compound  symmetry  case  method  remark  result
InS2Sc  R3m  -  DFT-r2SCAN  -  strongest infrared line 223 cm-1; strongest infrared line's intensity 1612 km/mol; total infrared intensity 3251 km/mol; highest polar longitudinal frequency 369 cm-1
C5H5N3S3(1 1 1) slab  C2/c  -  r2SCAN+rVV10  perhaps lowered by a distortion  surface energy 0.20 J/m²
Ba2InSn8  P-1  -  DFT-r2SCAN  -  computed band gap 0.00 eV
O6Pb2Pt  Pnnm  temperature: 300  Boltzmann equation in r2SCAN  without scattering by electrons  mean lattice thermal conductivity at 300 K by the Boltzmann equation in r2SCAN 7.27 W/(m K); lattice thermal conductivity in r2SCAN at 300 K in the worst direction 5.99 W/(m K); ratio of the lattice thermal conductivity in r2SCAN at 300 K in the best direction to that in the worst 1.33